Simulation summary

Calculations on BaAg3As2 (barium silver arsenide) (space group C2/m, No. 12) with DFT-r2SCAN yield a plasma frequency of 2.20 eV, a root mean square (RMS) electron velocity on the Fermi surface of 4.36 ×10⁵ m/s, a resistivity–mean free path product (ρλ) of 49.1 ×10⁻¹⁶ Ω m², a ħω_p,min of 1.18 eV, a maximum Drude plasma frequency of 2.76 eV and a ρλ product along the best axis of 34.0 ×10⁻¹⁶ Ω m². With DFT-r2SCAN, we obtain for the Ca-Ag-Au-Al compound CaAgAu2Al2 (space group P-3m1, No. 164) a plasma frequency of 6.03 eV, a root mean square (RMS) electron velocity on the Fermi surface of 8.95 ×10⁵ m/s, a resistivity–mean free path product (ρλ) of 12.9 ×10⁻¹⁶ Ω m², a ħω_p,min of 4.11 eV, a maximum Drude plasma frequency of 6.79 eV and a ρλ product along the best axis of 11.1 ×10⁻¹⁶ Ω m². Calculations on HfZr2NiAu2Al3 (space group Amm2, No. 38) with DFT-r2SCAN yield a plasma frequency of 2.39 eV, a root mean square (RMS) electron velocity on the Fermi surface of 3.36 ×10⁵ m/s, a resistivity–mean free path product (ρλ) of 30.3 ×10⁻¹⁶ Ω m², a ħω_p,min of 1.56 eV, a maximum Drude plasma frequency of 3.38 eV and a ρλ product along the best axis of 16.1 ×10⁻¹⁶ Ω m². Calculations on the La-In-Sn compound La2InSn8 (space group P4/mmm, No. 123) with DFT-r2SCAN yield a plasma frequency of 4.81 eV, a root mean square (RMS) electron velocity on the Fermi surface of 7.56 ×10⁵ m/s, a resistivity–mean free path product (ρλ) of 17.4 ×10⁻¹⁶ Ω m², a ħω_p,min of 3.88 eV, a maximum Drude plasma frequency of 5.21 eV and a ρλ product along the best axis of 15.5 ×10⁻¹⁶ Ω m². With DFT-r2SCAN, we obtain for Mg2RhSi (space group P63/mmc) a plasma frequency of 5.27 eV, a root mean square (RMS) electron velocity on the Fermi surface of 9.85 ×10⁵ m/s, a resistivity–mean free path product (ρλ) of 18.3 ×10⁻¹⁶ Ω m², a ħω_p,min of 1.18 eV, a maximum Drude plasma frequency of 6.40 eV and a ρλ product along the best axis of 12.5 ×10⁻¹⁶ Ω m². Calculations on the Ca-Pd-Ag compound Ca3Pd2Ag2 (space group Cmmm, No. 65) with DFT-r2SCAN yield a plasma frequency of 4.99 eV, a root mean square (RMS) electron velocity on the Fermi surface of 7.27 ×10⁵ m/s, a resistivity–mean free path product (ρλ) of 15.6 ×10⁻¹⁶ Ω m², a ħω_p,min of 4.40 eV, a maximum Drude plasma frequency of 5.93 eV and a ρλ product along the best axis of 11.0 ×10⁻¹⁶ Ω m². Calculations on TbMg3 (space group Fm-3m) with DFT-r2SCAN yield a plasma frequency of 4.66 eV, a root mean square (RMS) electron velocity on the Fermi surface of 6.69 ×10⁵ m/s and a resistivity–mean free path product (ρλ) of 15.3 ×10⁻¹⁶ Ω m². Calculations on Ti6ON5 (space group C2/m, No. 12) with DFT-r2SCAN yield a plasma frequency of 4.81 eV, a root mean square (RMS) electron velocity on the Fermi surface of 4.12 ×10⁵ m/s, a resistivity–mean free path product (ρλ) of 9.55 ×10⁻¹⁶ Ω m², a ħω_p,min of 3.98 eV, a maximum Drude plasma frequency of 5.24 eV and a ρλ product along the best axis of 8.36 ×10⁻¹⁶ Ω m². Calculations on the La-Ag-In compound La2Ag3In (space group Fmmm, No. 69) with DFT-r2SCAN yield a plasma frequency of 3.40 eV, a root mean square (RMS) electron velocity on the Fermi surface of 3.87 ×10⁵ m/s, a resistivity–mean free path product (ρλ) of 18.1 ×10⁻¹⁶ Ω m², a ħω_p,min of 3.30 eV, a maximum Drude plasma frequency of 3.48 eV and a ρλ product along the best axis of 17.6 ×10⁻¹⁶ Ω m². Calculations on VFe (space group Pm-3m) with DFT-r2SCAN yield a plasma frequency of 5.72 eV, a root mean square (RMS) electron velocity on the Fermi surface of 4.30 ×10⁵ m/s, a resistivity–mean free path product (ρλ) of 6.80 ×10⁻¹⁶ Ω m² and a current spin polarization of 21 %. Calculations on the Mg-Ru-Ga compound Mg2Ru3Ga5 (space group C2/c, No. 15) with DFT-r2SCAN yield a plasma frequency of 1.81 eV, a root mean square (RMS) electron velocity on the Fermi surface of 2.27 ×10⁵ m/s, a resistivity–mean free path product (ρλ) of 39.6 ×10⁻¹⁶ Ω m², a ħω_p,min of 1.33 eV, a maximum Drude plasma frequency of 2.38 eV and a ρλ product along the best axis of 26.8 ×10⁻¹⁶ Ω m². With DFT-r2SCAN, we obtain for Pd8AgTe2 (palladium silver telluride) (space group C2/m, No. 12) a plasma frequency of 3.58 eV, a root mean square (RMS) electron velocity on the Fermi surface of 4.18 ×10⁵ m/s, a resistivity–mean free path product (ρλ) of 17.8 ×10⁻¹⁶ Ω m², a ħω_p,min of 3.13 eV, a maximum Drude plasma frequency of 3.80 eV and a ρλ product along the best axis of 15.1 ×10⁻¹⁶ Ω m². Calculations on the Nb-Ni-Pd compound Nb2NiPd (space group P4/mmm, No. 123) with DFT-r2SCAN yield a plasma frequency of 6.21 eV, a root mean square (RMS) electron velocity on the Fermi surface of 5.35 ×10⁵ m/s, a resistivity–mean free path product (ρλ) of 7.48 ×10⁻¹⁶ Ω m², a ħω_p,min of 6.10 eV, a maximum Drude plasma frequency of 6.41 eV and a ρλ product along the best axis of 7.07 ×10⁻¹⁶ Ω m². Calculations on CeIr2B2 (cerium iridium boride) (space group Fddd, No. 70) with DFT-r2SCAN yield a plasma frequency of 3.32 eV, a root mean square (RMS) electron velocity on the Fermi surface of 3.54 ×10⁵ m/s, a resistivity–mean free path product (ρλ) of 17.3 ×10⁻¹⁶ Ω m², a ħω_p,min of 2.68 eV, a maximum Drude plasma frequency of 4.12 eV and a ρλ product along the best axis of 11.8 ×10⁻¹⁶ Ω m². Calculations on TaNb6Ge (space group R-3m) with DFT-r2SCAN yield a plasma frequency of 3.95 eV, a root mean square (RMS) electron velocity on the Fermi surface of 3.78 ×10⁵ m/s, a resistivity–mean free path product (ρλ) of 12.5 ×10⁻¹⁶ Ω m², a ħω_p,min of 3.83 eV, a maximum Drude plasma frequency of 4.20 eV and a ρλ product along the best axis of 12.2 ×10⁻¹⁶ Ω m². With DFT-r2SCAN, we obtain for Sc2ZnN (scandium zinc nitride) (space group Cmcm, No. 63) a plasma frequency of 2.88 eV, a root mean square (RMS) electron velocity on the Fermi surface of 3.26 ×10⁵ m/s, a resistivity–mean free path product (ρλ) of 21.1 ×10⁻¹⁶ Ω m², a ħω_p,min of 1.35 eV, a maximum Drude plasma frequency of 4.28 eV and a ρλ product along the best axis of 10.1 ×10⁻¹⁶ Ω m². Calculations on Y2Cu4Ga3Si (yttrium copper gallium silicide) (space group P-4m2, No. 115) with DFT-r2SCAN yield a plasma frequency of 5.48 eV, a root mean square (RMS) electron velocity on the Fermi surface of 6.76 ×10⁵ m/s, a resistivity–mean free path product (ρλ) of 11.7 ×10⁻¹⁶ Ω m², a ħω_p,min of 4.71 eV, a maximum Drude plasma frequency of 5.83 eV and a ρλ product along the best axis of 10.4 ×10⁻¹⁶ Ω m². Calculations on the Ba-Ag-Zn-In compound Ba2Ag4Zn3In (space group P-4m2, No. 115) with DFT-r2SCAN yield a plasma frequency of 3.83 eV, a root mean square (RMS) electron velocity on the Fermi surface of 5.40 ×10⁵ m/s, a resistivity–mean free path product (ρλ) of 19.7 ×10⁻¹⁶ Ω m², a ħω_p,min of 3.18 eV, a maximum Drude plasma frequency of 4.11 eV and a ρλ product along the best axis of 16.7 ×10⁻¹⁶ Ω m². Calculations on SrPd7Sn2P2 (strontium palladium tin phosphide) (space group C2/m, No. 12) with DFT-r2SCAN yield a plasma frequency of 3.94 eV, a root mean square (RMS) electron velocity on the Fermi surface of 5.34 ×10⁵ m/s, a resistivity–mean free path product (ρλ) of 17.7 ×10⁻¹⁶ Ω m², a ħω_p,min of 2.70 eV, a maximum Drude plasma frequency of 4.52 eV and a ρλ product along the best axis of 13.4 ×10⁻¹⁶ Ω m². Calculations on the Sc-Pd-Ag compound Sc6PdAg5 (space group Cmmm, No. 65) with DFT-r2SCAN yield a plasma frequency of 4.52 eV, a root mean square (RMS) electron velocity on the Fermi surface of 4.80 ×10⁵ m/s, a resistivity–mean free path product (ρλ) of 12.3 ×10⁻¹⁶ Ω m², a ħω_p,min of 4.19 eV, a maximum Drude plasma frequency of 4.98 eV and a ρλ product along the best axis of 10.6 ×10⁻¹⁶ Ω m². Calculations on Lu5Re2C7 (lutetium rhenium carbide) (space group Cmmm, No. 65) with DFT-r2SCAN yield a plasma frequency of 2.90 eV, a root mean square (RMS) electron velocity on the Fermi surface of 4.78 ×10⁵ m/s, a resistivity–mean free path product (ρλ) of 29.6 ×10⁻¹⁶ Ω m², a ħω_p,min of 1.21 eV, a maximum Drude plasma frequency of 3.73 eV and a ρλ product along the best axis of 18.6 ×10⁻¹⁶ Ω m². Calculations on the La-Ag-Al compound La3Ag3Al (space group C2/m, No. 12) with DFT-r2SCAN yield a plasma frequency of 2.32 eV, a root mean square (RMS) electron velocity on the Fermi surface of 2.43 ×10⁵ m/s, a resistivity–mean free path product (ρλ) of 24.5 ×10⁻¹⁶ Ω m², a ħω_p,min of 1.90 eV, a maximum Drude plasma frequency of 2.88 eV and a ρλ product along the best axis of 16.6 ×10⁻¹⁶ Ω m². Calculations on the Zr-Ga-Al compound Zr2Ga3Al3 (space group Pmmm, No. 47) with DFT-r2SCAN yield a plasma frequency of 6.32 eV, a root mean square (RMS) electron velocity on the Fermi surface of 7.74 ×10⁵ m/s, a resistivity–mean free path product (ρλ) of 10.4 ×10⁻¹⁶ Ω m², a ħω_p,min of 6.05 eV, a maximum Drude plasma frequency of 6.80 eV and a ρλ product along the best axis of 9.34 ×10⁻¹⁶ Ω m². Calculations on Y3Ni7B2 (yttrium nickel boride) (space group P6_3/mmc, No. 194) with DFT-r2SCAN yield a plasma frequency of 2.52 eV, a root mean square (RMS) electron velocity on the Fermi surface of 2.50 ×10⁵ m/s, a resistivity–mean free path product (ρλ) of 21.1 ×10⁻¹⁶ Ω m², a ħω_p,min of 2.38 eV, a maximum Drude plasma frequency of 2.77 eV and a ρλ product along the best axis of 19.7 ×10⁻¹⁶ Ω m².